Yb-211 (BaCuO5Yb2) by HSE06+D3 => spin moment of Yb 0.99 μB, spin moment of Cu 0.71 μB